DFT results

formula; symmetry; method; result
ZrSiC2; P3m1; DFT (PBEsol); "conventional cell volume 105.1 Å³; number of formula units Z 2"
rock-salt lead telluride; Fm-3m; DFT (PBEsol); conventional cell volume (8 atoms) 267.6 Å³
Pb2BrF3; P-3m1; optB86b-vdW; "conventional cell volume 115.0 Å³; number of formula units Z 1"
In2AlN3; I-4m2; r2SCAN+rVV10; conventional cell volume (Z = 2) 163.0 Å³
W3O5; P-3m1; DFT (r2SCAN); "conventional cell volume 597.1 Å³; number of atoms in the cell 48"
BiCuSe2; P3m1; r2SCAN+rVV10; "conventional cell volume (Z = 1) 96.48 Å³; volume per atom 24.12 Å³"
RbInF2Cl2; P4/mmm; PET-MAD-S 1.6 (machine-learned potential); "conventional cell volume 145.2 Å³; number of formula units Z 1"
rock-salt copper(I) chloride; -; GFN1-xTB (tight binding); "conventional cell volume (8 atoms) 133.9 Å³; volume per atom 16.74 Å³"